Computed values

* Ca<sub>2</sub>Ni [C2/m, No. 12]: r2SCAN+rVV10 energy above hull 9 meV/atom, cohesive energy 3.17 eV/atom, states at Fermi level 0.68 per eV per atom, unenhanced Sommerfeld coefficient 4.80 mJ/(mol K²), density 2.69 g/cm³
* Sr2RuGa [R3m]: PBEsol+DMFT electronic heat capacity coefficient γ 10.948 mJ/(mol K²)
* Ag [Fm-3m, No. 225]: r2SCAN vibrational entropy (50 K) 6.6 J/(mol K), vibrational entropy (100 K) 18.2 J/(mol K), vibrational entropy (200 K) 33.7 J/(mol K), vibrational entropy (298 K) 43.3 J/(mol K), vibrational entropy (600 K) 60.5 J/(mol K), vibrational entropy (1000 K) 73.2 J/(mol K); vs experimental value: standard entropy 42.55 J/(mol K) (native silver, 298 K)
* HgCr4Se8 [F-43m]: r2SCAN energy above hull 37 meV/atom, cohesive energy 3.33 eV/atom, states at Fermi level 0.21 per eV per atom, unenhanced Sommerfeld coefficient 6.4 mJ/(mol K²), density 5.90 g/cm³, formation energy with spin-orbit coupling -0.667 eV/atom